We ran r²SCAN+U on CaMn4O8 (space group P-1) and found that its n-type DOS effective mass is 5.5 m0, its effective density of states at the conduction band edge at 300 K is 3.2e+20 cm⁻³, its gap to the next-higher conduction band in the same spin channel is 0.40 eV, its hole effective mass mp* is 2.6 m0, its hole density-of-states effective mass is 4.1 m0 and its VB effective density of states at 300 K is 2.1e+20 cm⁻³.
We ran r²SCAN+U+rVV10 on Na2HgMnBr6 (space group R3) and found that its me* is 0.51 m0.